{"compound": "Se4 Si1 Zn2", "space_group": "I-42m", "method": "r2SCAN meta-GGA", "electron Frohlich coupling": 0.546, "electron polaron binding [meV]": 16, "electron polaron mass [m_e]": 0.24, "hole Frohlich coupling": 0.966, "hole polaron binding [meV]": 28, "hole polaron mass [m_e]": 0.78}
{"compound": "As1 Nb1 Zr1", "space_group": "P4/nmm", "method": "PET-OMAD-S (machine-learned potential)", "volume [Å³ per atom]": 17.9}
{"compound": "BaW4O12", "space_group": "Im-3m", "method": "r²SCAN+U", "site moments (W) [μB]": 0.06}
{"compound": "Co1 Ir1 O6 Sr2", "space_group": "P-1", "method": "r²SCAN+U", "Curie Weiss temperature [K]": 71}
{"compound": "scheelite-type calcium selenate", "method": "r2SCAN meta-GGA", "magnetic moment [μB per atom]": 0.00}
{"compound": "C3 Sc2 Ti2", "space_group": "C2/m", "method": "r2SCAN meta-GGA", "magnetisation [T]": 0.037, "spin polarisation at Fermi level [%]": -52}
{"compound": "TiTaF7", "space_group": "I4/mmm", "method": "r²SCAN+U+rVV10", "volume [Å³ per atom]": 12.4}
{"compound": "N6 Na3 Pa1 Pu2", "space_group": "C2/m", "method": "r2SCAN meta-GGA", "electron mass (along b) [m_e]": 0.18}
{"compound": "Co3 Ni1 Si4", "space_group": "R3", "method": "r2SCAN meta-GGA", "permittivity at 633 nm (ε1)": 12, "permittivity at 633 nm (ε2)": 15}
{"compound": "La2ZnAl", "space_group": "P4/mmm", "method": "r2SCAN meta-GGA", "unscreened plasma energy of free electrons [eV]": 3.59, "least unscreened plasma energy over polarisations [eV]": 3.45, "lowest plasmon [eV]": 11.97, "plasmonic quality −ε1/ε2 at 633 nm": 0.11, "sunlight absorbed by an opaque piece [%]": 39, "daylight through a 10 nm film [%]": 18}
{"compound": "Co1 Si3 Ta8", "space_group": "P422", "method": "r2SCAN meta-GGA", "lowest optical phonon at the zone centre (negative if imaginary) [cm⁻¹]": 98.28}
{"compound": "Cu2 Sr1", "space_group": "I4_1/amd", "method": "r2SCAN meta-GGA", "width of hyperbolic range [eV]": 0.00, "mean interband ε2 from 800 to 2500 nm": 26}
{"compound": "Ge2 Mg1 Rh2 Sr1", "space_group": "P4mm", "method": "r2SCAN meta-GGA", "mean Bader charge (Sr) [e]": 1.33, "mean Bader charge (Mg) [e]": 1.30, "mean Bader charge (Rh) [e]": -0.76, "mean Bader charge (Ge) [e]": -0.56}
{"compound": "Mg1 Sc1 Zn2", "space_group": "Fm-3m", "method": "r2SCAN meta-GGA", "resistivity rise at 300 K [% per K]": 0.36, "resistivity at 77 K [μΩ cm]": 1.6, "resistivity of 8nm wire along best of three axes at 300 K [μΩ cm]": 19, "current weighted mean free path at 300 K [nm]": 13, "Drude lifetime at 300 K [fs]": 16, "electronic thermal conductivity by Wiedemann Franz at 300 K [W/(m K)]": 75}
{"compound": "Ga1 La2 Ni9", "space_group": "Cmmm", "method": "r2SCAN meta-GGA", "magnetisation [T]": 0.12, "spin polarisation at Fermi level [%]": -43}
{"compound": "LaNiPdAl", "space_group": "P63mc", "method": "r2SCAN meta-GGA", "electrons per atom (filled shells, La 5d)": 2.1, "band centre from the Fermi level (filled shells, La 5d) [eV]": -2.40, "electrons per atom (filled shells, La 4f)": 0.2, "band centre from the Fermi level (filled shells, La 4f) [eV]": -1.95, "electrons per atom (filled shells, Ni 3d)": 8.9, "band centre from the Fermi level (filled shells, Ni 3d) [eV]": -1.72}